First-principles data

1. PtAgCu2 [P4mm]: PBEsol cell volume V (4 atoms) 54.26 Å³
2. rhombohedral Tl2Ga2AlSb5 [R3m]: HSE06 cell volume (hexagonal axes, 30 atoms) 963.2 Å³, volume per atom 32.11 Å³
3. MgCd2SSe2 [Imm2]: HSE06 unit cell volume 321.8 Å³, number of atoms in the cell 12
4. RbCr2OF5 [I41md]: r2SCAN+U cell volume 522.4 Å³, number of atoms in the cell 36
5. Ti2Ag [I4/mmm]: PBE volume of the conventional unit cell 104.3 Å³, number of formula units Z 2
6. WAg2Co [Cmcm]: PBEsol unit-cell volume 237.2 Å³, number of formula units Z 4
7. trigonal Ti2NbN3 [P-3m1]: r2SCAN volume of the unit cell 59.40 Å³, number of formula units Z 1
8. monoclinic Rb2BiSbO4 [C2]: MS0 unit-cell volume (16 atoms) 347.9 Å³
9. orthorhombic Ti2MoRuN2 [Imm2]: optPBE-vdW cell volume V (Z = 2) 144.9 Å³
10. KNbSe3 [R3m]: PBE unit cell volume (hexagonal axes) 419.9 Å³, number of atoms in the cell 15
11. alpha-nitrogen(III) fluoride: rev-vdW-DF2 unit-cell volume (Z = 4) 239.7 Å³
12. Sc3CuC [Pm-3m]: r2SCAN+rVV10 cell volume (Z = 1) 88.35 Å³
13. monoclinic SnSTe [P2_1/c]: HSE06+D3(BJ) unit cell volume 368.2 Å³, number of atoms in the cell 12
14. orthorhombic YMgCo2Ni2 [Imm2]: r2SCAN unit cell volume 171.8 Å³, number of atoms in the cell 12, volume per atom 14.32 Å³
15. Cr2Mo2Te5 [P-1]: r2SCAN+rVV10 cell volume V 1333 Å³, number of atoms in the cell 54
16. diaoyudaoite (sodium beta-alumina): LDA unit cell volume 599.7 Å³, number of atoms in the cell 58